First-principles data

1. zincite (ZnO), Ag–Al complex (Ag_Zn–Al_Zn): HSE06 binding energy (Fermi energy at the valence band edge, energy cost of separating the pair) -0.08 eV, binding energy (Fermi energy at mid-gap, energy cost of separating the pair) 0.61 eV, binding energy (Fermi energy at the conduction band edge, energy cost of separating the pair) 0.61 eV, binding energy (neutral defects, energy cost of separating the pair) 2.01 eV
2. B1 MgO, Al–B complex (Al_Mg–B_Mg): HSE06 (remark: Al_Mg–B_Mg(-1) has rearranged away from the named sites; Al_Mg–B_Mg can rearrange into a lower defect; some electrons of B_Mg(-2) may be the host's own) binding energy (Al_Mg⁺¹ + B_Mg⁻² → (Al_Mg–B_Mg)⁻¹, energy cost of separating the pair) 1.47 eV